Computed values

* orthorhombic strontium stannate (SrSnO3) (space group Imma): DFT (PBEsol) unit cell volume (20 atoms) 265.9 Å³